{"formula": "Na2Pb3S4", "sg": "C2/c", "xc": "r2SCANh", "unit cell volume [Å³]": 1194, "number of formula units Z": 4}
{"formula": "Mg3Sc3Zn2Al", "sg": "P-62m", "xc": "DFT (PBEsol)", "unit cell volume [Å³]": 176.5, "number of atoms in the cell": 9}
{"formula": "A15 Mo3Al", "xc": "DFT-LDA", "unit cell volume [Å³]": 117.2, "number of atoms in the cell": 8}
{"formula": "CaZnCd2O4", "sg": "P-42m", "xc": "vdW-DF2", "unit cell volume (8 atoms) [Å³]": 134.4}
{"formula": "InGa4P5", "sg": "I-4m2", "xc": "HSE06 hybrid DFT", "unit cell volume [Å³]": 427.9, "number of formula units Z": 2}
{"formula": "NiPd2In3", "sg": "P-3m1", "xc": "HSE06 hybrid DFT", "unit cell volume (6 atoms) [Å³]": 100.5, "volume per atom [Å³]": 16.76}
{"formula": "RuNiAl4", "sg": "R-3m", "xc": "DFT (PBEsol)", "unit cell volume (hexagonal axes, Z = 3) [Å³]": 282.5}
{"formula": "Nb3VSe8", "sg": "P3m1", "xc": "PBE+D3(BJ)", "unit cell volume (12 atoms) [Å³]": 243.4}
{"formula": "Zn16Ti7SiO32", "sg": "C2", "xc": "r2SCANh", "unit cell volume (Z = 2) [Å³]": 1183, "volume per atom [Å³]": 10.56}
{"formula": "CsTa2O5F", "sg": "I-4m2", "xc": "r2SCAN+rVV10", "unit cell volume (Z = 4) [Å³]": 578.5, "volume per atom [Å³]": 16.07}
{"formula": "Cu2MgSnTe4", "sg": "I-4", "xc": "r2SCAN meta-GGA", "unit cell volume [Å³]": 478.6, "number of formula units Z": 2}
{"formula": "Y2Ru2GeSi", "sg": "Pmn21", "xc": "DFT (PBE)", "unit cell volume [Å³]": 221.5, "number of formula units Z": 2, "volume per atom [Å³]": 18.46}
{"formula": "Be3B14", "sg": "R3m", "xc": "r2SCAN meta-GGA", "unit cell volume (hexagonal axes, 51 atoms) [Å³]": 362.1}
{"formula": "TmAlSi", "sg": "Cmcm", "xc": "r2SCAN meta-GGA", "unit cell volume [Å³]": 225.4, "number of formula units Z": 4}
{"formula": "Sn2SiGe3", "sg": "Cm", "xc": "PET-OMat-S (machine-learned potential)", "unit cell volume [Å³]": 325.3, "number of formula units Z": 2, "volume per atom [Å³]": 27.11}
{"formula": "Th2Al3Si", "sg": "Pmm2", "xc": "r2SCAN meta-GGA", "unit cell volume [Å³]": 135.5, "number of atoms in the cell": 6}
{"formula": "Cs2NaZnF6", "sg": "Fm-3m", "xc": "r2SCAN+SOC", "unit cell volume (Z = 4) [Å³]": 658.6, "volume per atom [Å³]": 16.46}
{"formula": "CsCdAl2As3", "sg": "Ama2", "xc": "r2SCAN+rVV10", "unit cell volume (28 atoms) [Å³]": 744.5}
{"formula": "BaCaTi2O6", "sg": "P4/mmm", "xc": "rigid-ion Morse (force field)", "unit cell volume [Å³]": 121.1, "number of formula units Z": 1, "volume per atom [Å³]": 12.11}
{"formula": "Ag", "xc": "vdW-DF", "unit cell volume (4 atoms) [Å³]": 76.86}
{"formula": "PbGe2SSe2", "sg": "P-3m1", "xc": "DFT (PBEsol)", "unit cell volume [Å³]": 136.3, "number of formula units Z": 1}
{"formula": "Ti2Fe2Co2AlGa", "sg": "P-4m2", "xc": "r2SCAN meta-GGA", "unit cell volume [Å³]": 95.55, "number of atoms in the cell": 8}
{"formula": "thortveitite-type In2Si2O7", "xc": "DFT-LDA", "unit cell volume [Å³]": 258.1, "number of formula units Z": 2}
{"formula": "SrCa3Si8", "sg": "C222", "xc": "PET-OMat-S (machine-learned potential)", "unit cell volume (24 atoms) [Å³]": 515.4}